formula	symmetry	case	method	remark	net moment [μB per atom]
Ru4GeAs3	R3	-	DFT (r2SCAN)	-	0.13
Pt3Ge2Sb	Cmcm	-	r2SCAN+rVV10	-	0.00
BaSrCa14	Amm2	-	DFT (r2SCAN)	-	0.11
TlCu2Te2	I4/mmm	-	r2SCAN+rVV10	-	0.00
C13H9CoNO5	Imma	-	r2SCAN+rVV10	-	0.00
vanadium(IV) telluride	P6_3mc	under 2 GPa pressure	SOGGA11	doubtful	0.00
KAgMnBr4	P2_1/m	-	r2SCAN+U+rVV10	-	0.00
La2Zn3Ga5	Ibam	-	DFT (r2SCAN)	-	0.00
CuMgV2O7	P2/c	-	DFT (r2SCAN)	-	0.00
Ba3In2PuO9	P-3m1	-	r2SCAN+U	-	0.00
Sc5TiAl3	P6_3/mcm	-	DFT (r2SCAN)	-	0.00
Ti3Pt4Cu	Pmma	-	DFT (r2SCAN)	-	0.00
Na3Tl3PuBr8	R-3m	-	r2SCAN+rVV10	-	0.00
BaCrC	P4/nmm	-	r2SCAN+rVV10	-	0.00
CrNb4S8	R3m	-	r2SCAN+rVV10	the magnetic order is undecided	0.22
Hf2FeCoPt2Al2	P-4m2	-	DFT (r2SCAN)	-	0.20
FeTiSnO6	P-31c	-	r2SCAN+U+rVV10	-	0.11
Sr3NiO5	Immm	-	r2SCAN+U	the magnetic order is undecided	0.00
EuFCl	P4/nmm	-	DFT-PBEsol	-	2.33
NaNiAl4As2	R-3m	-	DFT (r2SCAN)	-	0.00
(10-11)-oriented Co2Cu2Al surface	R-3m	film thickness 8.8 Å	HSEsol	-	0.67
Zr3Mn2Ag	P4/mmm	-	DFT (r2SCAN)	-	0.81
Tl2HgCdInTa3O14	C2/c	-	r2SCAN+rVV10	-	0.00
NaLi2Co(CO3)(PO4)	P21	-	r2SCAN+U	-	0.00